DFT results

We ran HSE06 on Ti on Al's site next to Zn on Al's site in α-Al2O3 (R-3c) and found that its (1-/2-) defect level above the top of the valence band is 6.83 eV and its (1-/2-) defect level below the bottom of the conduction band is 1.27 eV.
When O vacancy in Bi4Ta2O11 (P-1) (site 2i at 0.48 0.45 0.69) is calculated with HSE06 (remark: further charges may be stable), the (2+/0) defect level above the top of the valence band is 2.80 eV and the (2+/0) defect level below the bottom of the conduction band is 1.26 eV.
When a pair made of a substitutional Ta impurity at the Hf site and a substitutional Si impurity at the Hf site in monoclinic HfO2 (P21/c) is calculated with r2SCAN (remark: some electrons of Si_Hf–Ta_Hf(-2) may be the host's own), the (1-/2-) defect level above the top of the valence band is 4.38 eV.
When a substitutional Mg impurity at the Al site in ordered Ga0.25Al1.75O3 (R-3) (at (0.0, 0.5, 0.15), Wyckoff 18f) is calculated with HSE06 (remark: further charges may be stable), the (1+/0) defect level above the top of the valence band is 0.55 eV, the (1+/0) defect level below the bottom of the conduction band is 6.90 eV, the (0/1-) defect level above the top of the valence band is 0.75 eV and the (0/1-) defect level below the bottom of the conduction band is 6.70 eV.
We ran HSE06 on an interstitial H atom in Ca2Bi2Se5 (P-3m1) and found that its (1+/1-) defect level above the top of the valence band is 1.13 eV and its (1+/1-) defect level below the bottom of the conduction band is 0.31 eV.
When S on O's site in Ca4P6O19 (P-1) (site 2i at 0.18 0.97 0.44) is calculated with HSE06, the (2+/1+) defect level above the top of the valence band is 1.14 eV, the (2+/1+) defect level below the bottom of the conduction band is 6.29 eV, the (1+/0) defect level above the top of the valence band is 1.31 eV, the (1+/0) defect level below the bottom of the conduction band is 6.13 eV, the (0/2-) defect level above the top of the valence band is 4.74 eV and the (0/2-) defect level below the bottom of the conduction band is 2.70 eV.
When the Ge self-interstitial in chalcopyrite MgGeAs2 is calculated with r2SCAN with HSE06 band edges (remark: further charges may be stable), the (2+/1+) defect level above the top of the valence band is 0.75 eV, the (2+/1+) defect level below the bottom of the conduction band is 0.76 eV, the (1+/0) defect level above the top of the valence band is 0.98 eV and the (1+/0) defect level below the bottom of the conduction band is 0.53 eV.
When Sc on the Al site in ordered Sc0.25Al0.75N (Cm) (crystallographic site 2a located at 0.75, 0, 0.42) is calculated with HSE06, the (0/1-) defect level above the top of the valence band is 4.99 eV and the (0/1-) defect level below the bottom of the conduction band is 0.04 eV.
We ran r2SCAN with HSE06 band edges on S on the Zn site in ordered ZnSe0.875S0.125 (F-43m) (reduced coordinates (0.62, 0.62, 0.62), position 16e) (remark: further charges may be stable) and found that its (1+/0) defect level above the top of the valence band is 0.33 eV, its (1+/0) defect level below the bottom of the conduction band is 2.14 eV, its (0/1-) defect level above the top of the valence band is 1.58 eV, its (0/1-) defect level below the bottom of the conduction band is 0.89 eV, its (1-/2-) defect level above the top of the valence band is 1.60 eV and its (1-/2-) defect level below the bottom of the conduction band is 0.87 eV.
When O on F's site in RbNa2TmF6 (R3) (site 9b at 0.01 0.34 0.13) is calculated with HSE06 (remark: 4f levels left out), the (2+/1+) defect level above the top of the valence band is 0.93 eV, the (2+/1+) defect level below the bottom of the conduction band is 7.60 eV, the (1+/0) defect level above the top of the valence band is 1.81 eV, the (1+/0) defect level below the bottom of the conduction band is 6.71 eV, the (0/1-) defect level above the top of the valence band is 4.89 eV and the (0/1-) defect level below the bottom of the conduction band is 3.63 eV.
When a pair made of an interstitial H atom and a substitutional N impurity at the C site in 4H-SiC is calculated with HSE06, the (2+/0) defect level above the top of the valence band is 1.18 eV and the (2+/0) defect level below the bottom of the conduction band is 1.96 eV.
We ran HSE06 on a substitutional Sr impurity at the Ag site in Ag2CdSiTeSe3 (Cm) and found that its (1+/0) defect level above the top of the valence band is 1.19 eV and its (1+/0) defect level below the bottom of the conduction band is 0.02 eV.
When a substitutional Li impurity at the Cd site in chalcopyrite CdSiAs2 is calculated with DD-RSH-CAM, the (0/1-) defect level above the top of the valence band is 0.02 eV and the (0/1-) defect level below the bottom of the conduction band is 1.49 eV.
When a pair made of an interstitial H atom and a substitutional S impurity at the O site in α-quartz SiO2 is calculated with HSE06 (remark: the host may rearrange around S_O–H_i(+2)), the (2+/1+) defect level above the top of the valence band is 0.15 eV and the (2+/1+) defect level below the bottom of the conduction band is 7.63 eV.
When Se vacancy in Ga2SnSe4 (Cccm) (site 8l at 0.23 0.92 0) is calculated with HSE06 (remark: further charges may be stable; The perfect crystal gains by a distortion that a defect or a carrier set off in another calculation, so it is probably unstable at 0 K, and these numbers are for the undistorted form), the (2+/0) defect level above the top of the valence band is 0.99 eV and the (2+/0) defect level below the bottom of the conduction band is 1.03 eV.
When a substitutional Sc impurity at the Ta site in B-Ta2O5 (C2/c) is calculated with HSE06 (remark: further charges may be stable), the (0/2-) defect level above the top of the valence band is 1.15 eV and the (0/2-) defect level below the bottom of the conduction band is 3.56 eV.